DFT results

Task: estimate the PET-OMat-S (machine-learned potential) result for Pb₄TeSSe₂ (space group I4/mmm, tetragonal).
Answer: unit-cell volume (16 atoms) 491.6 Å³

Q: What does DFT-r2SCAN give for CoPt₂Sn₄ (space group R-3m, rhombohedral)?
A: The unit-cell volume (hexagonal axes) is 431.1 Å³ and the number of formula units Z is 3.